First-principles data

According to r2SCAN + SOC, valence-band holes in Cu2SiSeS2 (space group Imm2, No. 44) (remark: The undoped crystal's own electrons and holes change the coefficient by 10 μV/K or more up to 10¹⁹ per cm³ at 600 K and up to 10²⁰ at 900 K, and the second set's often at heavier doping and lower temperature too. Those values, of which some even have their sign reversed, hang on the gap, and on giving electrons and holes the same relaxation time. r2SCAN usually makes a gap too narrow. HSE06 gives these bands a gap of 1.26 eV) has a Seebeck coefficient at 600 K (doping 1e+18 per cm³) of 45 μV/K, a Seebeck coefficient at 600 K (doping 1e+19 per cm³) of 419 μV/K, a Seebeck coefficient at 600 K (doping 1e+20 per cm³) of 244 μV/K and a Seebeck coefficient at 600 K (doping 1e+21 per cm³) of 72 μV/K.

At the HSE06 + SOC level, valence-band holes in Sn2CsBr5 (space group I4/mcm, No. 140) shows a Seebeck coefficient at 600 K (doping 1e+18 per cm³) of 764 μV/K, a Seebeck coefficient at 600 K (doping 1e+19 per cm³) of 565 μV/K, a Seebeck coefficient at 600 K (doping 1e+20 per cm³) of 367 μV/K and a Seebeck coefficient at 600 K (doping 1e+21 per cm³) of 170 μV/K.